Within DFT-r2SCAN, orthorhombic BCMn₂Sc [Cmcm] is found to have a net magnetic moment of 0.00 μB per formula unit.

rhombohedral C₂CrLiO₆ [R32] was studied in DFT-PBEsol (remark: another spin order may be lower), where its magnetic moment equals 3.0 μB per formula unit.